Computed values

r2SCAN+U and HSE06 gives PbCrO(BO3) [Pnma] a static dielectric constant κ of 11.
DFT (r2SCAN) predicts that AgCuS [Cmcm] has a static dielectric constant κ of 13.
DFT-PBEsol gives ordered Sr0.5Ca0.5SnTe2 [P2/m] (remark: doubtful) a static dielectric constant κ of 33.
r2SCAN+U and HSE06 gives Sr3Mn2O6 [I4/mmm] a static dielectric constant κ of 16.